{"compound": "Mg5Cu4Ag", "space_group": "P4/mmm, tetragonal", "method": "r2SCAN", "second-order elastic constant C11 [GPa]": 101, "second-order elastic constant C12 [GPa]": 61.3, "second-order elastic constant C13 [GPa]": 64.8, "second-order elastic constant C33 [GPa]": 96.7, "second-order elastic constant C44 [GPa]": 66.3, "second-order elastic constant C66 [GPa]": 62.6}
{"compound": "LiGa4VO8", "space_group": "C2/m, monoclinic", "method": "r2SCAN+U", "atomic volume [Å3/atom]": 9.9}
{"compound": "SnTaO3", "space_group": "C2, monoclinic", "system": "(100) in-plane biaxial strain of -0.8%", "method": "r2SCAN", "elastic strain energy [meV per atom]": 1.059, "average in-plane stress (σxx + σyy)/2 (tensile > 0) [GPa]": -1.050}
{"compound": "ZrAsTe", "space_group": "Immm, orthorhombic", "method": "r2SCAN", "4d orbital population per Zr atom (occupied states)": 3.0, "centre of gravity of the occupied Zr 4d states with respect to the Fermi energy [eV]": -2.44, "4s orbital population per As atom (occupied states)": 1.7, "centre of gravity of the occupied As 4s states with respect to the Fermi energy [eV]": -10.55, "4p orbital population per As atom (occupied states)": 3.5, "centre of gravity of the occupied As 4p states with respect to the Fermi energy [eV]": -2.89}
{"compound": "Rb2KLaCl6", "space_group": "P21/c, monoclinic", "method": "r2SCAN+rVV10", "mh* (2° from c*) [mₑ]": 7.7, "hole effective mass along b [mₑ]": 23, "hole effective mass at 2° from the a axis [mₑ]": 38}
{"compound": "Ni2RuCu", "space_group": "P4/mmm, tetragonal", "method": "r2SCAN", "reflectivity at 450 nm [%]": 68, "reflectivity at 550 nm [%]": 75, "reflectivity at 633 nm [%]": 76, "reflectivity at 650 nm [%]": 76}
{"compound": "K3Pu3GeS8", "space_group": "R-3m, rhombohedral", "method": "r2SCAN+rVV10", "electron effective mass in the ab plane [mₑ]": 10}
{"compound": "CsFeI3", "space_group": "C2/c", "method": "r2SCAN+U+rVV10", "bulk modulus B [GPa]": 16}
{"compound": "K2SrBe2F8", "space_group": "R-3m, rhombohedral", "system": "substitutional Al on the Be site (AlBe), sublattice concentration 1/8", "method": "PBEsol", "theoretical maximum gap around the Fermi energy [eV]": 6.615, "theoretical E_LUMO − E_HOMO [eV]": 0.000}
{"compound": "TlNbOBr4", "space_group": "C2", "system": "at 300 K", "method": "r2SCAN+rVV10", "median mean free path of heat carriers [nm]": 5.7, "v_median of heat-carrying phonons [km/s]": 2.4, "median lifetime of heat-carrying phonons [ps]": 1.4}
{"compound": "BaCo2P2", "space_group": "I4/mmm, tetragonal", "method": "r2SCAN", "unscreened Drude plasma frequency ħω_p [eV]": 4.28, "minimum unscreened ħω_p over polarizations [eV]": 2.57, "first (lowest) plasmon energy [eV]": 12.94, "solar absorptivity of the opaque material [%]": 52, "light transmittance τv of a 10 nm layer [%]": 42, "width of the energy range where the principal components of Re ε differ in sign [eV]": 0.00}
{"compound": "Tl2CdSnO6", "space_group": "R3, rhombohedral", "method": "r2SCAN", "electron effective mass in the ab plane [mₑ]": 0.14, "me* along c [mₑ]": 0.13}
{"compound": "K2NbF6", "space_group": "P42/mnm, tetragonal", "method": "HSE06", "theoretical smallest direct band-gap energy Eg,dir [eV]": 2.42}
{"compound": "UCr2Al20", "space_group": "Fd-3m", "method": "r2SCAN", "atomic volume [Å3/atom]": 16.0}
{"compound": "Sr2AlGeP", "space_group": "P21/m, monoclinic", "system": "substitutional Ni on the Al site (NiAl)", "method": "r2SCAN+rVV10 with HSE06 band edges", "number of unpaired electrons (q = +1)": 0.00, "number of unpaired electrons (q = 0)": 1, "number of unpaired electrons (q = -1)": 2}
{"compound": "Sm5Ir2", "space_group": "C2/c", "method": "r2SCAN", "Sm 5d partial density of states at the Fermi level per eV per Sm atom": 1.02, "Ir 5d partial density of states at the Fermi level per eV per Ir atom": 0.25}